Computed values

hybrid DFT (HSE06) run on BaTiAs2O8 (C2/m, No. 12) finished: unit-cell volume = 360.7 Å³, number of atoms in the cell = 24
DFT (PBE) run on NiPtCu6 (Fm-3m, No. 225) finished: unit-cell volume (Z = 4) = 395.8 Å³, volume per atom = 12.37 Å³
DFT (r2SCAN) run on PdPt7In4 (P-1, No. 2) finished: unit-cell volume (Z = 1) = 200.0 Å³
DFT (PBEsol) run on Nb3TiMo4 (P4/mmm, No. 123) finished: unit-cell volume (Z = 1) = 128.4 Å³, volume per atom = 16.05 Å³
DFT (r2SCAN) run on Sc5Ag4Zn (P4/mmm, No. 123) finished: unit-cell volume (Z = 1) = 196.4 Å³, volume per atom = 19.64 Å³
DFT (PBEsol) run on NaBiPb2O6 (C2/m) finished: unit-cell volume = 333.8 Å³, number of atoms in the cell = 20
DFT (PBEsol) run on Laves phase KBi2 finished: unit-cell volume (Z = 8) = 843.7 Å³, volume per atom = 35.15 Å³
DFT (r2SCAN) run on half-Heusler NbCoSb finished: unit-cell volume (12 atoms) = 210.4 Å³
DFT-LDA run on ZrMn6GaSn5 (P-6m2, No. 187) finished: unit-cell volume = 205.3 Å³, number of formula units Z = 1
WC run on Pt (Fm-3m) finished: unit-cell volume = 60.76 Å³, number of atoms in the cell = 4
DFT (r2SCAN) run on MgSc2Ge2 (P4/mbm, No. 127) finished: unit-cell volume (Z = 2) = 193.1 Å³
DFT (r2SCAN) run on Heusler Cu2ZrAl (Fm-3m, No. 225) finished: unit-cell volume = 238.7 Å³, number of atoms in the cell = 16, volume per atom = 14.92 Å³
SevenNet-0 (machine-learned potential) run on Fe7Pd (I4/mmm, No. 139) finished: unit-cell volume = 197.9 Å³, number of formula units Z = 2, volume per atom = 12.37 Å³
DFT (PBEsol) run on HfSnS4 (Pnc2, No. 30) finished: unit-cell volume = 261.5 Å³, number of atoms in the cell = 12
revPBE+D3(BJ) run on LiGaSe2 (lithium gallium diselenide) (R3m, No. 160) finished: unit-cell volume (hexagonal axes) = 266.6 Å³, number of atoms in the cell = 12
DFT (PBEsol) run on rocksalt magnesium monosulfide finished: unit-cell volume (Z = 4) = 138.9 Å³
DFT (r2SCAN) run on UCo3NiB (P6/mmm, No. 191) finished: unit-cell volume = 142.6 Å³, number of atoms in the cell = 12
DFT (r2SCAN) run on InHS2 (Pmn21) finished: unit-cell volume (Z = 2) = 147.5 Å³
DFT (PBEsol) run on Cs2SrSn2Se2S2 (C2/m, No. 12) finished: unit-cell volume (Z = 2) = 582.8 Å³
GAM run on HfZr5In3N3 (Cm, No. 8) finished: unit-cell volume = 424.7 Å³, number of atoms in the cell = 24
DFT (PBE) run on CoPb2TeO6 (Fm-3m) (remark: not the ground state) finished: unit-cell volume (40 atoms) = 527.1 Å³
DFT (PBEsol) run on half-Heusler ScNiSb (F-43m) finished: unit-cell volume = 219.9 Å³, number of atoms in the cell = 12
DFT (r2SCAN) run on EuHfN2 (R-3m, No. 166) finished: unit-cell volume (hexagonal axes) = 163.7 Å³, number of atoms in the cell = 12
RPBE run on anti-CdI2-type dititanium monoxide (P-3m1, No. 164) finished: unit-cell volume (3 atoms) = 37.95 Å³, volume per atom = 12.65 Å³